Task: estimate the r2SCAN result for the (001) face of ZnPd2Li2 (space group I4/mmm).
Answer: WF 2.74 eV

Q: What does r2SCAN+rVV10 give for Cu2NaRb3Cl8 (space group C2/m)?
A: The electron effective mass is 7.90 m_e.

Task: estimate the r2SCAN+U shifted to the HSE06 gap result for FeBiBa2O5 (space group Cmc21).
Answer: refractive index along the a axis at 589 nm 2.21, b-axis refractive index at 589 nm 2.13 and n (E ∥ c, λ = 589 nm) 2.14

Task: estimate the r2SCAN result for Y2RuGa3 (space group P63/mmc).
Answer: absorptive part ε_2 of the interband dielectric function averaged from 800 to 2500 nm 30

Q: What does HSE06 + spin-orbit coupling give for the AlSb0.4375As0.5625/Ga0.5In0.5As interface on a (001) InP substrate?
A: The E_c(second layer) - E_c(first layer) is -0.798 eV, the calculated E_g(first layer) is 1.553 eV and the calculated E_g(second layer) is 0.652 eV.

Task: estimate the r2SCAN result for the (101) face of CeMg2Si2-type Pd2BaAs2 (half a plane of Pd termination above As).
Answer: mean tensile surface stress (τ_11 + τ_22)/2 0.9 N/m

Q: What does r2SCAN+rVV10 give for Pnma TiSi(001) on F-43m ZnS(110)?
A: The smallest cross-interface atomic separation is 2.21 Å and the interface dipole barrier is -0.718 eV.

Task: estimate the r2SCAN + spin-orbit coupling result for electrons in Bi3AsSe3 (space group P21/m) (remark: The undoped crystal's own electrons and holes change the coefficient by 10 μV/K or more up to 10¹⁹ per cm³ at 300 K, up to 10¹⁹ at 600 K and up to 10²⁰ at 900 K, and the second set's often at heavier doping and lower temperature too. Those values hang on the gap, and on giving electrons and holes the same relaxation time. r2SCAN usually makes a gap too narrow. HSE06 gives these bands a gap of 0.04 eV).
Answer: Seebeck coefficient α for a doping density of 1e+18/cm³ at 900 K -63 uV/K, Seebeck coefficient α for a doping density of 1e+19/cm³ at 900 K -77 uV/K, Seebeck coefficient α for a doping density of 1e+20/cm³ at 900 K -145 uV/K and Seebeck coefficient α for a doping density of 1e+21/cm³ at 900 K -85 uV/K

Task: estimate the HSE06, with r2SCAN's spin-orbit correction result for YLa3O6 (space group R-3) (wavelength: 850, thickness: 1000, diameter: 20, bias: 1, gap: HSE06, bands: semilocal).
Answer: calculated photodiode E_g 5.37 eV

Q: What does r2SCAN give for fluorine on the oxygen site next to a hafnium vacancy in zircon-type HfSiO4 (remark: F_O–v_Hf(-5) has rearranged away from the named sites; the host may rearrange around F_O–v_Hf(-5); F_O–v_Hf(-5) may not be converged; the host may rearrange around F_O(-1); v_Hf(-4) may not be converged)?
A: The E_bind (F_O′ + V_Hf′′′′ → (F_O-V_Hf)′′′′′, energy released on pairing) is -0.41 eV.

Task: estimate the r2SCAN result for VCdNaO4 (space group Cmcm).
Answer: conduction-band Fröhlich electron–phonon coupling constant 7.07, hole Fröhlich coupling constant 4.94, polaronic binding energy of a hole 213 meV, m* (hole polaron) 6.5 m_e and averaged LO-phonon energy E_LO 40 meV

Q: What does r2SCAN give for the (10-10) face of SnPdU (space group P63/mmc) (d_slab = 17.0 Å)?
A: The N(E) within ~0.2 eV of E_F is 0.779 states/eV per atom, the spin polarization around the Fermi energy is 43.70 % and the largest atomic spin magnetic moment is 2.499 μB.